Simulation summary

DFT-r2SCAN run on CaAu2Ge2 in I4/mmm, no. 139 finished: maximum ρλ over the transport axes = 17.1 ×10⁻¹⁶ Ω m²